{"compound": "LiY2IrO6", "space_group": "P2_1/c, #14", "method": "r²SCAN", "net moment [μB per formula unit]": 0.00}
{"compound": "BaSrTiF6", "space_group": "P3m1", "method": "r2SCAN+U", "remark": "the magnetic order is undecided", "total magnetic moment [μB per formula unit]": 2.00}
{"compound": "CdRhPuO6", "space_group": "P-31c", "method": "r²SCAN", "net magnetic moment per formula unit [μB]": 0.00}
{"compound": "LaPtAl", "space_group": "I4_1md, #109", "method": "r²SCAN", "total magnetic moment [μB/formula unit]": 0.00}
{"compound": "CsCuHfS3", "space_group": "Cmcm, #63", "method": "r²SCAN", "magnetic moment [μB/formula unit]": 0.00}
{"compound": "ScBiTi2O6", "space_group": "R3, #146", "method": "r2SCAN+rVV10", "remark": "another spin order may be lower", "magnetic moment [μB per formula unit]": 2.0}
{"compound": "Sc2V3O8", "space_group": "C2/m, #12", "method": "r²SCAN", "total spin moment per formula unit [μB]": 0.00}
{"compound": "Mg6AuAl3", "space_group": "P6_3mc, #186", "method": "GGA-PBEsol", "total magnetic moment [μB per formula unit]": 0.00}
{"compound": "FeSbO4", "space_group": "Cmmm", "method": "r2SCAN+rVV10", "total magnetic moment [μB per formula unit]": 0.00}
{"compound": "Ba4Au3Sn20", "space_group": "R3m, #160", "method": "r²SCAN", "total magnetic moment [μB per formula unit]": 0.00}
{"compound": "Pd5In8", "space_group": "Pm-3m, #221", "method": "r²SCAN", "magnetic moment [μB per formula unit]": 0.00}
{"compound": "MnSbO3F", "space_group": "P21/c", "method": "r²SCAN", "total spin moment per formula unit [μB]": 0.00}